{"formula": "PtCoCuAl", "sg": "P4mm", "xc": "PBE", "remark": "another spin order may be lower", "net magnetic moment per formula unit [μB]": 1.07}
{"formula": "KMnTe2", "sg": "I-4m2", "xc": "r²SCAN", "magnetic moment per formula unit [μB]": 4.0}
{"formula": "ScIn5S4", "sg": "#12", "xc": "r2SCAN+rVV10", "magnetic moment per formula unit [μB]": 0.00}
{"formula": "RbNaMgBr2Cl2", "sg": "#26", "xc": "r²SCAN", "net magnetic moment [μB/formula unit]": 0.00}
{"formula": "V2FeAu", "sg": "P4/mmm", "xc": "PBE", "remark": "another spin order may be lower", "total spin moment [μB per formula unit]": 0.63}
{"formula": "Nd(CO3)2", "sg": "#15", "xc": "r²SCAN", "remark": "4f moments left out", "net moment per formula unit [μB]": 1.00}
{"formula": "Al2CrN3", "sg": "#12", "xc": "PBE0", "total spin moment [μB/formula unit]": 0.00}
{"formula": "Pt2GaSe5F", "sg": "#8", "xc": "r2SCAN+rVV10", "magnetic moment per formula unit [μB]": 0.00}
{"formula": "PbS3", "sg": "#11", "xc": "r2SCAN+rVV10", "total spin moment [μB/formula unit]": 0.00}
{"formula": "NaGdRhH6", "sg": "F-43m", "xc": "r²SCAN", "remark": "the magnetic order is undecided", "total magnetic moment per formula unit [μB]": 0.00}
{"formula": "cesium hexabromoselenate", "sg": "#164", "xc": "r2SCAN+rVV10", "magnetic moment [μB/formula unit]": 0.00}
{"formula": "Li2FeO3", "sg": "#12", "xc": "r2SCAN+U", "magnetic moment per formula unit [μB]": 0.00}
{"formula": "K3Co2F9", "sg": "#194", "xc": "r²SCAN", "remark": "another spin order may be lower", "total spin moment [μB/formula unit]": 7.99}
{"formula": "Cs4NiO2Br3", "sg": "#12", "xc": "r2SCAN+U", "total magnetic moment per formula unit [μB]": 0.00}
{"formula": "K8Ba4Y4Se11SI3Br", "sg": "#6", "xc": "r²SCAN", "total magnetic moment per formula unit [μB]": 0.00}
{"formula": "AgCd2InSe4", "sg": "#121", "xc": "HSE06", "magnetic moment per formula unit [μB]": 0.00}
{"formula": "Tl2BeSnTe4", "sg": "#121", "xc": "r2SCAN+rVV10", "magnetic moment [μB/formula unit]": 0.00}
{"formula": "LuY3Cu4Ge4", "sg": "#186", "xc": "r2SCAN+rVV10", "net magnetic moment [μB/formula unit]": 0.00}
{"formula": "WFe2Pt", "sg": "#119", "xc": "r²SCAN", "total spin moment per formula unit [μB]": 3.85}
{"formula": "Na4FePtO6", "sg": "#5", "xc": "r2SCAN+U", "net moment [μB/formula unit]": 4.00}
{"formula": "Sc2TiRh5Al2", "sg": "#166", "xc": "r²SCAN", "net moment per formula unit [μB]": 0.00}
{"formula": "ThRh2As", "sg": "#33", "xc": "r2SCAN+rVV10", "net moment [μB/formula unit]": 0.00}
{"formula": "LiAl(TeO3)2", "sg": "P3m1", "xc": "r²SCAN", "net moment per formula unit [μB]": 0.00}
{"formula": "Ba4Si2O", "sg": "#11", "xc": "r²SCAN", "magnetic moment [μB per formula unit]": 0.00}
{"formula": "GdHgAsO", "sg": "P4/nmm", "xc": "LC-ωPBE", "remark": "another spin order may be lower", "magnetic moment per formula unit [μB]": 7.0}
{"formula": "LaCl2F", "sg": "#87", "xc": "r2SCAN+rVV10", "magnetic moment per formula unit [μB]": 0.00}
{"formula": "Zr5Ga3", "sg": "#140", "xc": "r²SCAN", "magnetic moment [μB per formula unit]": 2.67}
{"formula": "MgFe6P4", "sg": "#187", "xc": "r²SCAN", "net moment [μB/formula unit]": 0.20}
{"formula": "Ba7V4O17", "sg": "#166", "xc": "HSE06", "total spin moment [μB per formula unit]": 0.00}
{"formula": "Ag3F4", "sg": "#166", "xc": "r2SCAN+rVV10", "remark": "the magnetic order is undecided", "total magnetic moment [μB/formula unit]": 0.71}
{"formula": "Sr2LuNi3O8", "sg": "#123", "xc": "r²SCAN", "remark": "another spin order may be lower", "net magnetic moment [μB per formula unit]": 2.42}
{"formula": "ReSbBr", "sg": "#187", "xc": "PBE+rVV10L", "remark": "another spin order may be lower", "magnetic moment per formula unit [μB]": 0.61}